Simulation summary

At the r2SCAN+U level, Mn3Ni2Li10O15 (space group C2/m, no. 12) (remark: the magnetic order is undecided) shows a net magnetic moment of 0.3 μB/atom.